DFT results

NaCdOF (space group P4/mmm) | r²SCAN | cell volume V 51.04 Å³ | number of formula units Z 1 | volume per atom 12.76 Å³
manganese distannide (MnSn$_{2}$) (space group I4/mcm) | revPBE+D3 | cell volume V (Z = 4) 226.1 Å³
NaCd2GaSe2S2 (space group Fmm2) | PET-MAD-S 1.6 (machine-learned potential) | cell volume V 827.0 Å³ | number of formula units Z 4 | volume per atom 25.84 Å³
Zr$_{4}$C$_{2}$AsSe (space group P$\bar{6}$m2) | BEEF-vdW | cell volume V (Z = 1) 132.7 Å³